DFT results

compound	space group	functional	nearest neighbours (P–N) [Å]	nearest neighbours (Si–N) [Å]
N3 P1 Si1	Cc, no. 9	DFT-r2SCAN	1.53	1.64